{"formula": "CuAu-ordered AsGa₂P", "xc": "PET-OMAD-S+D3(BJ) (machine-learned potential)", "minimum optical phonon frequency ω_min at the Γ point (imaginary modes negative) [cm^-1]": 75.35}
{"formula": "MgO₆V₂", "sg": "C2/m", "xc": "PBEsol", "minimum optical phonon frequency ω_min at the Γ point (imaginary modes negative) [cm^-1]": 92.76, "relative permittivity ε_r (electronic contribution, averaged over directions)": 4.117, "direction-averaged n(0)": 2.029}
{"formula": "F₄H₂KRb", "sg": "I422", "xc": "LDA", "minimum optical phonon frequency ω_min at the Γ point (imaginary modes negative) [cm^-1]": 83.27, "relative permittivity ε_r (electronic contribution, averaged over directions)": 2.059, "direction-averaged n(0)": 1.435, "birefringence Δn (n_e − n_o)": -0.016}
{"formula": "Pt₅Sr", "sg": "P6/mmm", "case": "(101̄0) plane strained biaxially by +2.4%, remaining dimensions unchanged", "xc": "CHGNet 0.3.0 (machine-learned potential)", "minimum optical phonon frequency ω_min at the Γ point (imaginary modes negative) [cm^-1]": 52.11}
{"formula": "Ag₂Al₄CuIr", "sg": "P3m1", "case": "-0.8% uniaxial strain parallel to [112̄0]", "xc": "PBEsol", "minimum optical phonon frequency ω_min at the Γ point (imaginary modes negative) [cm^-1]": 41.58}
{"formula": "FeGaMg", "sg": "I4mm", "xc": "HSE06", "remark": "not the ground state; doubtful", "minimum optical phonon frequency ω_min at the Γ point (imaginary modes negative) [cm^-1]": 152.7}
{"formula": "PtSnTe₆Zr", "sg": "Cm", "xc": "MACE-MPA-0 (machine-learned potential)", "minimum optical phonon frequency ω_min at the Γ point (imaginary modes negative) [cm^-1]": 24.53}
{"formula": "In2PdNi", "sg": "P4/mmm", "xc": "HSE06", "minimum optical phonon frequency ω_min at the Γ point (imaginary modes negative) [cm^-1]": 60.37}
{"formula": "CdZn4SeTe4", "sg": "Imm2", "xc": "PBEsol", "minimum optical phonon frequency ω_min at the Γ point (imaginary modes negative) [cm^-1]": 40.11}
{"formula": "Ca₂MnO₃", "sg": "Immm", "xc": "PBEsol", "minimum optical phonon frequency ω_min at the Γ point (imaginary modes negative) [cm^-1]": 178.7}
{"formula": "TaNbSiC3", "sg": "P3m1", "xc": "r2SCAN", "minimum optical phonon frequency ω_min at the Γ point (imaginary modes negative) [cm^-1]": 78.29}
{"formula": "MoNbSi₃Ti₃", "sg": "P4mm", "xc": "SevenNet-l3i5 (machine-learned potential)", "minimum optical phonon frequency ω_min at the Γ point (imaginary modes negative) [cm^-1]": 104.1}
{"formula": "AlAsGa₃Sb₃", "sg": "Pmm2", "case": "(100) plane strained biaxially by +2.4%, remaining dimensions unchanged", "xc": "SevenNet-0 (machine-learned potential)", "minimum optical phonon frequency ω_min at the Γ point (imaginary modes negative) [cm^-1]": 52.22}
{"formula": "Au₂Ga₂SeTe₃", "sg": "C2", "case": "ε_biax = -1.2% in the (001) plane", "xc": "PBEsol", "minimum optical phonon frequency ω_min at the Γ point (imaginary modes negative) [cm^-1]": 13.33}
{"formula": "AsF₅ORb₂", "sg": "I4mm", "case": "(110) plane strained biaxially by +1%, remaining dimensions unchanged", "xc": "PBEsol", "minimum optical phonon frequency ω_min at the Γ point (imaginary modes negative) [cm^-1]": 36.07, "relative permittivity ε_r (electronic contribution, averaged over directions)": 2.106, "direction-averaged n(0)": 1.451}
{"formula": "Nb2Sn", "sg": "Cmmm", "xc": "PBEsol", "minimum optical phonon frequency ω_min at the Γ point (imaginary modes negative) [cm^-1]": 83.39}
{"formula": "Ge₂PdPtZr₂", "sg": "P6̄m2", "xc": "PET-OMAD-S (machine-learned potential)", "minimum optical phonon frequency ω_min at the Γ point (imaginary modes negative) [cm^-1]": -108.4}
{"formula": "O₄Pb₂V", "sg": "I4/mmm", "xc": "PBEsol", "minimum optical phonon frequency ω_min at the Γ point (imaginary modes negative) [cm^-1]": -44.77}
{"formula": "AgAuC₂Ir₂Lu₄", "sg": "I4/mmm", "case": "shear strain of +1.12% between the [100] and [001] directions", "xc": "r2SCAN", "minimum optical phonon frequency ω_min at the Γ point (imaginary modes negative) [cm^-1]": -27.66}
{"formula": "CdPb₂SnTe₄", "sg": "P4mm", "case": "ε_biax = -1.6% in the (110) plane", "xc": "r2SCAN", "minimum optical phonon frequency ω_min at the Γ point (imaginary modes negative) [cm^-1]": -45.63}
{"formula": "GeOV₂", "sg": "R3m", "xc": "PBEsol", "minimum optical phonon frequency ω_min at the Γ point (imaginary modes negative) [cm^-1]": 80.74}
{"formula": "Hf2SnSSe5", "sg": "P3m1", "case": "+0.8% uniaxial strain along [11-20]", "xc": "HSE06+D3(BJ)", "minimum optical phonon frequency ω_min at the Γ point (imaginary modes negative) [cm^-1]": 22.35}
{"formula": "Nb₃Si₄Ti₃", "sg": "Amm2", "xc": "PBEsol", "minimum optical phonon frequency ω_min at the Γ point (imaginary modes negative) [cm^-1]": 119.3, "λ_e-ph": 0.279, "electronic MFP λ_e (T = 300 K) [nm]": 9.144}
{"formula": "MgAg2GeSe4", "sg": "I-4", "case": "+1.6% uniaxial strain along [100]", "xc": "r2SCAN", "minimum optical phonon frequency ω_min at the Γ point (imaginary modes negative) [cm^-1]": 19.79}